DFT results

We ran r²SCAN with spin–orbit coupling on hexagonal barium zirconium selenide in P6_3/mmc (remark: The undoped crystal's own electrons and holes change the coefficient by 10 μV/K or more up to 10¹⁹ per cm³ at 300 K, up to 10²⁰ at 600 K and up to 10²⁰ at 900 K, and the second set's often at heavier doping and lower temperature too. Those values hang on the gap, and on giving electrons and holes the same relaxation time. r2SCAN can close a real gap. HSE06 gives these bands a gap of 0.02 eV) and found that its σ/τ (undoped, 300 K) is 1.2 ×10¹⁸ per Ω m s, its σ/τ (undoped, 600 K) is 4.3 ×10¹⁸ per Ω m s and its σ/τ (undoped, 900 K) is 9.0 ×10¹⁸ per Ω m s.